| crystal | symmetry | functional | result |
|---|---|---|---|
| monoclinic HfSSe | P2₁/m, #11 | rVV10 | unit cell volume (6 atoms) 146.5 Å³ |
| La4YAu5 | P4/mmm | PET-OMAD-S (machine-learned potential) | volume of the conventional unit cell 251.4 Å³; number of atoms in the cell 10 |
| trigonal CdIr₂Sn₂ | P3̄m1, #164 | GGA-PBEsol | cell volume V 95.68 Å³; number of formula units Z 1 |
| tetragonal Ti₂Ru₃IrAl₂ | P4/mmm, #123 | r2SCAN meta-GGA | volume of the conventional unit cell (Z = 1) 111.0 Å³ |
| hexagonal La₆InGa₂ | P6̄2m, #189 | r2SCAN meta-GGA | cell volume V 283.7 Å³; number of formula units Z 1; volume per atom 31.52 Å³ |
| alpha-CsCl | Pm-3m | GGA-PBE | conventional cell volume (2 atoms) 74.12 Å³; volume per atom 37.06 Å³ |
| tetragonal TiZrO₄ | P4̄m2, #115 | optB86b-vdW | volume of the conventional unit cell 63.51 Å³; number of formula units Z 1; volume per atom 10.58 Å³ |
| trigonal YOF | - | PET-MAD-S 1.6 (machine-learned potential) | conventional cell volume (hexagonal axes, 18 atoms) 237.0 Å³; volume per atom 13.17 Å³ |